## Sr2MoWO8 in I-4
GGA-PBEsol results
mean electronic relative permittivity: 3.696
mean linear thermal expansion coefficient at 300 K: 12.09 10⁻⁶/K
mean Grüneisen parameter at 300 K: 1.172
heat capacity at constant pressure at 300 K: 233.3 J/(mol K)
entropy at 298.15 K: 277.9 J/(mol K)
long-wavelength refractive index (mean over directions): 1.923

## Na5Li3Te4 in P-43m
GGA-PBEsol results
mean electronic relative permittivity: 4.594
mean linear thermal expansion coefficient at 300 K: 28.05 10⁻⁶/K
mean Grüneisen parameter at 300 K: 1.355
heat capacity at constant pressure at 300 K: 295.3 J/(mol K)
entropy at 298.15 K: 459.2 J/(mol K)
long-wavelength refractive index (mean over directions): 2.143